First-principles data

Calculations on Na2Ta3Ru8In2Sn5 in P4/mmm with r2SCAN+rVV10 yield a unit-cell volume (Z = 1) of 356.2 Å³.